DFT results

- AgUO4 in Cmmm: r²SCAN total magnetic moment 0.00 μB/formula unit
- tetragonal Pt2Ni in I4/mmm, No. 139: HSE total magnetic moment 1.74 μB/formula unit
- tetragonal AlFe2HfSb in P4mm, No. 99: GGA-PBE total magnetic moment 0.00 μB/formula unit
- trigonal NpKCsCl6 in P-31c, No. 163: r²SCAN+U total magnetic moment 3.00 μB/formula unit
- tetragonal Sn2PbO6 in P4_2/mnm, No. 136: r²SCAN total magnetic moment 0.00 μB/formula unit
- triclinic CuC4N10H10Br2 in P-1, No. 2: r²SCAN+rVV10 total magnetic moment 1.00 μB/formula unit
- LiHoAl2 in Fm-3m: r²SCAN (remark: 4f moments left out) total magnetic moment 0.00 μB/formula unit
- Nb2CuAl3 in R-3m: r²SCAN+rVV10 total magnetic moment 0.00 μB/formula unit
- orthorhombic GaZn2LiO4 in Cmc2_1, No. 36: r²SCAN total magnetic moment 0.00 μB/formula unit
- orthorhombic BeB2ON2 in Cmc2_1, No. 36: r²SCAN total magnetic moment 0.00 μB/formula unit
- Hf3BN5 in Pbam: r²SCAN total magnetic moment 0.00 μB/formula unit
- tetragonal ZnPt2Fe in P4/mmm, No. 123: optB88-vdW total magnetic moment 3.42 μB/formula unit
- CeCuOSe in P4/nmm: BEEF-vdW total magnetic moment 1.0 μB/formula unit
- Si6B7P7H36 in C2: r²SCAN total magnetic moment 0.00 μB/formula unit
- Ta2PbB2 in Pmmn: r²SCAN total magnetic moment 0.00 μB/formula unit
- rhombohedral Sn2Sb4Te5 in R-3m, No. 166: GGA-PBE total magnetic moment 0.00 μB/formula unit
- FeSe2I in C2/m: SOGGA total magnetic moment 0.00 μB/formula unit
- tetragonal CuNi3Li2Ge2 in P-4m2, No. 115: r²SCAN total magnetic moment 0.00 μB/formula unit
- tetragonal V3K2O8 in P4bm, No. 100: r²SCAN+U (remark: the magnetic order is undecided) total magnetic moment 1.00 μB/formula unit
- monoclinic Al6NbMo in C2/m, No. 12: GGA-PBEsol total magnetic moment 0.44 μB/formula unit
- RaAgAu in P63/mmc: r²SCAN total magnetic moment 0.00 μB/formula unit
- tetragonal In3CdMgCu3Si4S16 in P-4, No. 81: r²SCAN total magnetic moment 0.00 μB/formula unit
- tetragonal Pb2TiBeCd in P4/nmm, No. 129: WC (remark: doubtful; another spin order may be lower) total magnetic moment 0.54 μB/formula unit
- BaPtBi in P-6m2: r²SCAN+rVV10 total magnetic moment 0.00 μB/formula unit